According to PBE, Hf5SiN8 (F-43m) has a unit-cell volume (56 atoms) of 706.5 Å³.